DFT results

formula & symmetry & case & method & remark & result \\
\hline
RbFe2F6 & Pnma & at 300 K & r²SCAN+U & - & cubic forces at classical thermal displacements percent of harmonic 23; four phonon percent of heat carrying phonons scattering 14; tunnelling percent of conductivity 44 \\
HfSm$_2$S$_5$ & Pnma, No. 62 & - & DFT (r2SCAN) & - & mean Bader charge (Sm) 1.95 e; mean Bader charge (Hf) 2.26 e; mean Bader charge (S) -1.23 e \\
Zr3Ni2PdZn3 & P-62m & - & DFT (r2SCAN) & - & quadrupole coupling size (Ni) 25.6 MHz; highest NQR line (Ni) 12.8 MHz; field gradient Vzz (Pd) 2.23 ×10²¹ V/m²; field gradient's asymmetry (Pd) 0.00; quadrupole coupling size (Pd) 35.5 MHz; highest NQR line (Pd) 10.7 MHz \\
rhombohedral AlLaO$_3$ & R$\bar{3}$c, No. 167 & - & r²SCAN+D3(BJ)-ATM & without LO-TO splitting & highest zone-center phonon frequency 775 cm⁻¹ \\
IrMo$_2$Si$_3$ & P4/mmm, No. 123 & under biaxial strain of +2% in the (110) plane & DFT (PBEsol) & - & lowest optical phonon at the zone centre (negative if imaginary) 52.71 cm⁻¹ \\
MoSeCl3 & C2/c & - & r²SCAN+U+rVV10 & - & calculated band gap 2.0 eV \\
Zn$_2$MgO$_3$ & Imm2, No. 44 & O$_{\mathrm{i}}$ center, in the growth environment that most promotes this defect & r²SCAN with HSE06 band edges & further charges may be stable & formation energy with Fermi level in mid gap 3.06 eV \\
ordered Zr$_{0.25}$Ti$_{0.75}$S$_2$ & R$\bar{3}$m, No. 166 & - & r²SCAN+D3(BJ) & - & elastic constant C13 10.26 GPa; elastic constant C33 40.05 GPa; elastic constant C44 4.00 GPa; Poisson's ratio (Hill average) 0.282 \\
Hg$_{0.3125}$Zn$_{0.6875}$S$_{0.75}$Se$_{0.25}$/MgS heterojunction, coherently strained to (001)-oriented ZnSe & - & - & HSE06 + SOC & - & electron barrier from the first layer into the second 1.352 eV; hole barrier from the first layer into the second 1.399 eV; calculated first layer's gap 1.788 eV; calculated second layer's gap 4.539 eV \\
Cu$_3$SbTe$_4$ & I$\bar{4}$2m, No. 121 & Ne$_{\mathrm{i}}$ center & r²SCAN+rVV10 & - & binding energy of one added Ne atom -1.07 eV; volume that one added Ne atom takes up 10.6 Å³; change of the cell's net moment with one Ne atom added 0.00 μB \\
Sn$_2$Ga$_3$NiSc$_3$ & P$\bar{6}$2m, No. 189 & - & DFT (r2SCAN) & - & states at Fermi level with spin-orbit coupling 0.59 per eV per atom \\
ordered K$_{0.25}$Li$_{0.75}$CuF$_3$ & C2/m, No. 12 & - & DFT (r2SCAN) & - & nearest neighbours (Cu–F) 1.87 Å; nearest neighbours (Li–F) 1.95 Å; nearest neighbours (K–F) 2.69 Å \\
BiAgO$_2$ & P2$_1$/m, No. 11 & temperature: 600 K & r²SCAN+rVV10 & - & lattice thermal conductivity 2.3 W/(m K); isotopically pure lattice thermal conductivity 2.3 W/(m K); lattice thermal conductivity in 100 nm grains 1.9 W/(m K); lattice thermal diffusivity 1.0 mm²/s; isochoric heat capacity 2.29 MJ/(m³ K); heat capacity weighted anharmonic linewidth percent of frequency 7.8 \\
Al$_5$Ga$_2$Ag & I4/mmm, No. 139 & - & DFT (r2SCAN) & - & nearest neighbours (Ag–Al) 2.84 Å; nearest neighbours (Al–Al) 2.84 Å; nearest neighbours (Ga–Al) 2.84 Å \\
TiNp$_3$K$_2$O$_{12}$ & R$\bar{3}$m, No. 166 & - & hybrid DFT (HSE06) & - & calculated least direct gap 3.38 eV \\
Mg5Rh2Pd & Pbam & - & DFT (r2SCAN) & - & unscreened plasma energy of free electrons 4.12 eV; least unscreened plasma energy over polarisations 3.66 eV; lowest plasmon 13.31 eV; plasmonic quality −ε1/ε2 at 633 nm 0.06; sunlight absorbed by an opaque piece 38 %; daylight through a 10 nm film 27 % \\
γ-eucryptite (AlLiSiO$_4$) & Pc, No. 7 & temperature: 600 K & DFT (r2SCAN) & - & lattice thermal conductivity within one 100 nm grain (a) 3.0 W/(m K); lattice thermal conductivity within one 100 nm grain (b) 3.9 W/(m K); lattice thermal conductivity within one 100 nm grain (c) 3.1 W/(m K) \\
Fe$_2$CoMn & P4/mmm, No. 123 & uniaxial strain ε = +1.5% along [001] & WC & - & density of states within about 0.2 eV of the Fermi level 1.028 states/eV per atom; mean Fermi velocity 2.158 10⁵ m/s; spin polarisation near the Fermi level 11.91 %; largest spin moment on one atom 2.334 μB \\
Zn(BF4)2 & C2/c & - & r²SCAN+rVV10 and r²SCAN & - & strongest infrared line 948 cm-1; strongest infrared line's intensity 1220 km/mol; total infrared intensity 4133 km/mol; highest polar longitudinal frequency 1334 cm-1 \\
Ba$_4$Sb$_2$SiS$_{11}$ & Cmc2$_1$, No. 36 & - & hybrid DFT (HSE06) & - & calculated band gap 2.5 eV \\
K1 S6 Ta1 U1 & P312 & - & r²SCAN+rVV10 & - & nearest neighbours (Ta–S) 2.44 Å; nearest neighbours (U–S) 2.54 Å; nearest neighbours (K–S) 3.14 Å \\
Ba5In & C2/m & - & DFT (r2SCAN) & - & bulk modulus 10 GPa \\
Bi7Ta3O18 & P1 & holes & hybrid DFT (HSE06) & The holes are so heavy that they may hop rather than move in bands, which the calculation assumes & Seebeck coefficient at 300 K (doping 1e+18 per cm³) 652 μV/K; Seebeck coefficient at 300 K (doping 1e+19 per cm³) 454 μV/K; Seebeck coefficient at 300 K (doping 1e+20 per cm³) 254 μV/K; Seebeck coefficient at 300 K (doping 1e+21 per cm³) 38 μV/K \\
BiPt$_3$Fe$_2$ & I4/mmm, No. 139 & - & DFT (r2SCAN) & - & volume 18 Å³ per atom \\